Computed values

With r²SCAN, we obtain for the Er₉Zr₂Co₂Ni₆Bi₁₁(001) surface (space group C2) (remark: on (001), C next to Ni, H to Er and Ni) a r²SCAN barrier height Eb for dissociative chemisorption of gaseous CH₄ of 0.23 eV, a DFT-r2SCAN reaction barrier for CH₄ dissociation from the adsorbed molecular precursor of 0.45 eV, a CH₄ dissociation TS energy (r2SCAN) of 0.23 eV and a final-state energy for CH₄ dissociation onto adjacent sites (r2SCAN) of -0.11 eV.